Calculated properties

Task: estimate the r²SCAN result for orthorhombic La4Ir2Au in Pnma.
Answer: formation energy -0.82 eV/atom

Task: estimate the GGA-PBEsol result for tetragonal Zr4Ag3 in I4/mmm.
Answer: formation energy -0.12 eV/atom